Computed values

beta-silicon nitride, point defect Pb(Si) / HSE06 (remark: further charges may be stable) / (0/2-) level relative to the valence band maximum: 3.27 eV / (0/2-) level's depth below the conduction band minimum: 2.50 eV
SrY₂Si₃O₁₀ (P-1), point defect P(Si), Wyck. 2i, x/a = 0.38, y/b = 0.76, z/c = 0.63 / HSE06 / (+/-) level relative to the valence band maximum: 5.36 eV / (+/-) level's depth below the conduction band minimum: 1.46 eV
BeZnSn₂As₄ (I-4), point defect Li(Zn) / HSE06 / acceptor ionization energy (0/-): 0.03 eV / (0/-) level's depth below the conduction band minimum: 1.12 eV
glassy La₂₀Al₂₀O₆₀, point defect Si(O), site-to-site average / HSE06 (remark: this method failed its lab check; a learned potential made the glass) / (2+/+) level relative to the valence band maximum: 4.20 eV / (2+/+) level's depth below the conduction band minimum: 1.07 eV / (+/0) level relative to the valence band maximum: 3.67 eV / donor ionization energy (+/0): 1.59 eV / acceptor ionization energy (0/-): 4.46 eV / (0/-) level's depth below the conduction band minimum: 0.81 eV
Ca3AsCl3 (Pm-3m), Li on Ca's site / r2SCAN+rVV10 with HSE06 band edges (remark: further charges may be stable) / acceptor ionization energy (0/-): 0.58 eV / (0/-) level's depth below the conduction band minimum: 2.15 eV
ordered In₀.₅Al₀.₅P (P-4m2), point defect Hᵢ / r2SCAN with HSE06 band edges / (+/-) level relative to the valence band maximum: 1.26 eV / (+/-) level's depth below the conduction band minimum: 1.01 eV
Cu₂InAlS₄ (I-4), point defect In(Cu), Wyckoff position 2c at (0, 0.5, 0.25) / HSE06 (remark: further charges may be stable) / (2+/0) level relative to the valence band maximum: 1.35 eV / (2+/0) level's depth below the conduction band minimum: 0.71 eV
Li₅La₅Si₄N₁₂ (P-4b2), point defect Li(La), Wyck. 2d, x/a = 0, y/b = 0.5, z/c = 0.5 / DD-RSH-CAM / (-/2-) level relative to the valence band maximum: 1.30 eV / (-/2-) level's depth below the conduction band minimum: 2.70 eV
Nb2Ir2GaSb (I-42d), Te on Sb's site / r2SCAN with HSE06 band edges (remark: further charges may be stable) / (+/0) level relative to the valence band maximum: 0.97 eV / donor ionization energy (+/0): 0.01 eV
Y2ZnSe4 (Fd-3m), N on Se's site / HSE06 / (+/-) level relative to the valence band maximum: 0.36 eV / (+/-) level's depth below the conduction band minimum: 0.70 eV
LaYTe₃ (Cmcm), point defect Zr(La) / HSE06 / (+/0) level relative to the valence band maximum: 0.55 eV / donor ionization energy (+/0): 0.02 eV
ordered Ge₀.₃₁₂₅Si₀.₆₈₇₅ (Cm), point defect N(Ge), on the 2a site, fractional coordinates 0.53, 0, 0.61 / DD-RSH-CAM / (+/0) level relative to the valence band maximum: 0.14 eV / donor ionization energy (+/0): 0.84 eV / acceptor ionization energy (0/-): 0.71 eV / (0/-) level's depth below the conduction band minimum: 0.26 eV
Sn₂P₂Se₆ (tin selenohypodiphosphate) (P2₁/c), point defect Br(Se), atomic position 4e: 0.1, 0.19, 0.94 / HSE06 / (+/-) level relative to the valence band maximum: 1.07 eV / (+/-) level's depth below the conduction band minimum: 0.64 eV
Be₂Si₂As₃P (C2), point defect Al(Be) / r2SCAN with HSE06 band edges / (+/0) level relative to the valence band maximum: 1.55 eV / donor ionization energy (+/0): 0.05 eV
BaCu₂SnS₄ (copper barium tin sulfide) (P3₁21), point defect N(S), Wyckoff position 6c at (0.11, 0.77, 0.5) / r2SCAN with HSE06 band edges / acceptor ionization energy (0/-): 0.79 eV / (0/-) level's depth below the conduction band minimum: 0.82 eV
RhGeTe₃ (R-3), point defect I(Te) / DD-RSH-CAM / (+/0) level relative to the valence band maximum: 0.51 eV / donor ionization energy (+/0): 0.01 eV